DFT results

* hexagonal AlSe in P6₃mc: r²SCAN+rVV10 and r²SCAN max. thickness-shear k² 0.0 %, maximum effective transverse piezoelectric stress constant of a clamped thin film 0.01 C m⁻², maximum energy harvesting figure of merit 0 GPa
* chalcopyrite BeSiP₂: r2SCAN max. thickness-shear k² 0.4 %, maximum effective transverse piezoelectric stress constant of a clamped thin film 0.18 C m⁻², maximum energy harvesting figure of merit 0.4 GPa